Calculated properties

BiAuF6 in Fm-3m
functional: DFT-PBEsol
remark: doubtful: a missing or small moment may come from starting with too little spin, or none
formation energy: -1.59 eV/atom

HfCu4Pt in F-43m
functional: DFT (LDA)
remark: doubtful: it includes the strain energy of another functional's geometry
formation energy: -0.42 eV/atom

Sc<sub>2</sub>S in P4/nmm
functional: DFT-r2SCAN
formation energy: -1.40 eV/atom

Tl<sub>5</sub>AsS<sub>4</sub>Cl<sub>2</sub> in Amm2
functional: r²SCAN+rVV10
formation energy: -0.61 eV/atom

PbTiSnO<sub>6</sub> in P4<sub>2</sub>nm
functional: r²SCAN+rVV10
formation energy: -2.08 eV/atom

chromic sulfide (Cr<sub>2</sub>S<sub>3</sub>) in P-1
functional: DFT-r2SCAN
formation energy: -1.03 eV/atom
observed: Cr2S3 (phase not stated): formation enthalpy -432.3 kJ/mol, or -0.8961 eV/atom (298.15 K)

PtGeTe in P2<sub>1</sub>3
functional: optB86b-vdW
formation energy: -0.44 eV/atom

bismuth orthoniobate (BiNbO<sub>4</sub>) in C2/c
functional: DFT-r2SCAN
formation energy: -2.29 eV/atom

HfZr3O8 in I-42m
functional: DFT-r2SCAN
formation energy: -3.73 eV/atom

Ba<sub>8</sub>PtHf<sub>7</sub>O<sub>24</sub> in C2/m, no spin
functional: r²SCAN+rVV10
formation energy: -3.46 eV/atom

NiIn<sub>4</sub> in I4/mmm
functional: PET-OMat-S (machine-learned potential)
formation energy: 0.00 eV/atom

Th<sub>7</sub>Rh<sub>3</sub> in P6<sub>3</sub>mc
functional: vdW-DF3-opt2
formation energy: -0.57 eV/atom
observed: formation enthalpy -757.3 kJ/mol (hexagonal, 298 K)

ScHf3Al8 in P3m1
functional: DFT-r2SCAN
formation energy: -0.51 eV/atom

BaNp<sub>6</sub>F<sub>25</sub> in R-3m
functional: r²SCAN+U
formation energy: -4.03 eV/atom

TiCoNiZn in F-43m
functional: DFT-r2SCAN
formation energy: -0.32 eV/atom

CuInAl4S8 in R3m
functional: DFT-r2SCAN
formation energy: -1.06 eV/atom

CsNdHgTe3 in Cmcm
functional: r²SCAN+rVV10
formation energy: -1.21 eV/atom

Sc4GeO8 in C2/m
functional: MACE-MPA-0 (machine-learned potential)
formation energy: -3.17 eV/atom

Pt6Al8Si in R-3
functional: r²SCAN+SOC
formation energy: -0.99 eV/atom

Cd2HgZnTeSe2S in Pm
functional: DFT-PBEsol
formation energy: -0.45 eV/atom

Ag5Sn in Amm2
functional: PET-MAD-S 1.6 (machine-learned potential)
formation energy: 0.05 eV/atom

indium trifluoride (InF<sub>3</sub>) in R-3c
functional: revPBE
formation energy: -2.40 eV/atom
observed: formation enthalpy -1189 kJ/mol, or -3.081 eV/atom

KBO2 in R-3c
functional: PET-OMATPES (a learned potential that was trained on r²SCAN), at its own relaxed structure and not DFT's
formation energy: -2.48 eV/atom
observed: formation enthalpy -994.96 kJ/mol (298 K)

TlPd<sub>2</sub>TiO<sub>5</sub> in P3m1
functional: DFT-r2SCAN
formation energy: -1.48 eV/atom